| Formula | Space group | Theory | Result |
|---|---|---|---|
| Mg3 Mn1 S4 | P-43m | r2SCAN shifted to the HSE06 gap | n(0) 2.00; optical permittivity ε_opt 4.00; index of refraction at 589 nm 2.06; Abbe value 24; direct absorption onset at α = 1 μm⁻¹ 4.22 eV; computed absorption onset relative to the band gap 0.27 eV |
| F6 In1 Li1 Tl2 | Fm-3m | r2SCAN shifted to the HSE06 gap | n(0) 1.78; optical permittivity ε_opt 3.15; index of refraction at 589 nm 1.81; Abbe value 33; direct absorption onset at α = 1 μm⁻¹ 5.18 eV; computed absorption onset relative to the band gap 0.03 eV |
| Li3Ca2OsO6 | C2/m | r2SCAN shifted to the HSE06 gap | n(0) 1.97; optical permittivity ε_opt 3.88; index of refraction at 589 nm 2.03; zero-frequency electronic birefringence Δn(0) 0.053; Δn(589 nm) 0.053; Abbe value 18 |
| Cd1 Rb1 Se2 Tl1 | C2/m | r2SCAN+rVV10 shifted to the HSE06 gap | n(0) 2.41; optical permittivity ε_opt 5.82; index of refraction at 589 nm 2.66; zero-frequency electronic birefringence Δn(0) 0.102; Δn(589 nm) 0.204; direct absorption onset at α = 1 μm⁻¹ 2.45 eV |
| Sr4CaS5 | I4/mmm | r2SCAN+rVV10 shifted to the HSE06 gap | n(0) 2.09; optical permittivity ε_opt 4.36; index of refraction at 589 nm 2.17; zero-frequency electronic birefringence Δn(0) 0.002; Δn(589 nm) 0.002; Abbe value 19 |
| C16H17ClN4OS | P-1 | r2SCAN+rVV10 shifted to the HSE06 gap | n(0) 1.75; optical permittivity ε_opt 3.05; index of refraction at 589 nm 1.79; zero-frequency electronic birefringence Δn(0) 0.174; Δn(589 nm) 0.202; Abbe value 23 |
| Ba5SiO4Cl6 | C2/c | r2SCAN shifted to the HSE06 gap | n(0) 1.73; optical permittivity ε_opt 3.00; index of refraction at 589 nm 1.75; zero-frequency electronic birefringence Δn(0) 0.015; Δn(589 nm) 0.015; Abbe value 49 |
| PuOCl2 | Immm | r2SCAN+rVV10 shifted to the HSE06 gap | n(0) 2.02; optical permittivity ε_opt 4.09; index of refraction at 589 nm 2.12; zero-frequency electronic birefringence Δn(0) 0.411; Δn(589 nm) 0.542; direct absorption onset at α = 1 μm⁻¹ 3.05 eV |
| Ac1 Cr1 O3 | Pm-3m | r2SCAN+U shifted to the HSE06 gap | n(0) 2.15; optical permittivity ε_opt 4.61; index of refraction at 589 nm 2.19; Abbe value 39; direct absorption onset at α = 1 μm⁻¹ 4.71 eV; computed absorption onset relative to the band gap 0.35 eV |
| Cd1 O6 Sr2 U1 | P21/c | r2SCAN shifted to the HSE06 gap | n(0) 1.98; optical permittivity ε_opt 3.92; index of refraction at 589 nm 2.02; zero-frequency electronic birefringence Δn(0) 0.018; Δn(589 nm) 0.019; Abbe value 32 |
| Ba1 Br6 Rb2 Sr1 | P21/c | r2SCAN+rVV10 shifted to the HSE06 gap | n(0) 1.68; optical permittivity ε_opt 2.82; index of refraction at 589 nm 1.71; zero-frequency electronic birefringence Δn(0) 0.007; Δn(589 nm) 0.008; Abbe value 36 |
| Ba2 Cu1 La4 O10 Pt1 | Cmmm | r2SCAN shifted to the HSE06 gap | n(0) 2.11; optical permittivity ε_opt 4.45; index of refraction at 589 nm 2.16; zero-frequency electronic birefringence Δn(0) 0.028; Δn(589 nm) 0.034; Abbe value 30 |
| Ba2 Br6 Mg1 | P21/c | r2SCAN+rVV10 shifted to the HSE06 gap | n(0) 1.86; optical permittivity ε_opt 3.45; index of refraction at 589 nm 1.89; zero-frequency electronic birefringence Δn(0) 0.014; Δn(589 nm) 0.014; Abbe value 34 |
| ErOBr | P4/nmm | r2SCAN+rVV10 shifted to the HSE06 gap | n(0) 1.98; optical permittivity ε_opt 3.93; index of refraction at 589 nm 2.02; zero-frequency electronic birefringence Δn(0) 0.098; Δn(589 nm) 0.106; Abbe value 39 |
| PdSb2F12 | P-1 | r2SCAN+rVV10 shifted to the HSE06 gap | n(0) 1.55; optical permittivity ε_opt 2.40; index of refraction at 589 nm 1.58; zero-frequency electronic birefringence Δn(0) 0.079; Δn(589 nm) 0.110; Abbe value 16 |
| Li3TiV2O6 | P-1 | r2SCAN+U shifted to the HSE06 gap | n(0) 2.61; optical permittivity ε_opt 6.81; index of refraction at 589 nm 2.15; zero-frequency electronic birefringence Δn(0) 1.138; Δn(589 nm) 0.584; direct absorption onset at α = 1 μm⁻¹ 1.04 eV |
| Cr1 Nb1 O6 Sr2 | C2/m | r2SCAN+U shifted to the HSE06 gap | n(0) 2.16; optical permittivity ε_opt 4.67; index of refraction at 589 nm 2.23; zero-frequency electronic birefringence Δn(0) 0.012; Δn(589 nm) 0.015; Abbe value 24 |
| Cl4 K2 Pb1 | Pbam | r2SCAN+rVV10 shifted to the HSE06 gap | n(0) 1.76; optical permittivity ε_opt 3.11; index of refraction at 589 nm 1.80; zero-frequency electronic birefringence Δn(0) 0.030; Δn(589 nm) 0.034; Abbe value 27 |
| F6 Ir1 Li1 Tl1 | C2/c | r2SCAN shifted to the HSE06 gap | n(0) 1.67; optical permittivity ε_opt 2.80; index of refraction at 589 nm 1.90; zero-frequency electronic birefringence Δn(0) 0.076; Δn(589 nm) 0.331; direct absorption onset at α = 1 μm⁻¹ 2.07 eV |
| C6H4AgNO2 | P21/c | r2SCAN+rVV10 shifted to the HSE06 gap | n(0) 1.89; optical permittivity ε_opt 3.58; index of refraction at 589 nm 1.96; zero-frequency electronic birefringence Δn(0) 0.355; Δn(589 nm) 0.391; Abbe value 18 |
| AgBiCdF6 | P-6 | r2SCAN shifted to the HSE06 gap | n(0) 1.77; optical permittivity ε_opt 3.13; index of refraction at 589 nm 1.79; zero-frequency electronic birefringence Δn(0) 0.021; Δn(589 nm) 0.021; Abbe value 46 |
| Cl6 Co1 Cs1 Ru1 | C2 | r2SCAN+U+rVV10 shifted to the HSE06 gap | n(0) 1.81; optical permittivity ε_opt 3.29; index of refraction at 589 nm 1.90; zero-frequency electronic birefringence Δn(0) 0.067; Δn(589 nm) 0.119; direct absorption onset at α = 1 μm⁻¹ 2.24 eV |
| C9H10Cl2CuN2 | P-1 | r2SCAN+rVV10 shifted to the HSE06 gap | n(0) 1.78; optical permittivity ε_opt 3.18; index of refraction at 589 nm 1.84; zero-frequency electronic birefringence Δn(0) 0.338; Δn(589 nm) 0.390; Abbe value 16 |
| Ca6 H1 N1 Sn2 | Fm-3m | r2SCAN shifted to the HSE06 gap | n(0) 3.47; optical permittivity ε_opt 12.0; index of refraction at 589 nm 3.79; direct absorption onset at α = 1 μm⁻¹ 0.99 eV; computed absorption onset relative to the band gap 0.00 eV; direct absorption onset at α = 10 μm⁻¹ 1.35 eV |